compound  space group  functional  result
Zr2TiPtN  P4/mmm  r²SCAN  number of 2p electrons per nitrogen atom in filled states 4.1; occupied N 2p band centre relative to E_F -5.20 eV
Rb2GdIrO6  Fm-3m  r²SCAN  number of 5d electrons per iridium atom in filled states 5.9; occupied Ir 5d band centre relative to E_F -5.73 eV; number of 2p electrons per oxygen atom in filled states 4.9; occupied O 2p band centre relative to E_F -2.66 eV